Computed values

BEEF-vdW predicts that the Sr-Ca-Cu compound SrCa$_{3}$Cu (Pm-3m, cubic) has a unit-cell volume (5 atoms) of 198.1 Å³. PET-MAD-S 1.6 (machine-learned potential) gives Ta$_{3}$Ge$_{4}$Si$_{2}$ (C222, orthorhombic) a cell volume V (Z = 2) of 276.3 Å³. HSE06+D3 gives La4HF3Cl8 (Imm2) a unit-cell volume of 774.8 Å³, a number of formula units Z of 2 and a volume per atom of 24.21 Å³. DFT (r2SCAN) predicts that K2CoCuH6 (Fm-3m) has a unit cell volume of 403.2 Å³, a number of atoms in the cell of 40 and a volume per atom of 10.08 Å³. HSE06+D3 predicts that Ga2Te2S3 (C2/m) has a volume of the conventional unit cell of 371.0 Å³, a number of formula units Z of 2 and a volume per atom of 26.50 Å³. r2SCAN+U predicts that FeO (I-4m2) has a unit cell volume of 47.92 Å³ and a number of atoms in the cell of 4. r2SCAN+rVV10 predicts that Th2OsSn (P21/m) has a unit cell volume of 216.8 Å³, a number of atoms in the cell of 8 and a volume per atom of 27.10 Å³. DFT (PBEsol) gives GeSi3C3Sn (R3m) a volume of the conventional unit cell (hexagonal axes, Z = 3) of 331.5 Å³ and a volume per atom of 13.81 Å³.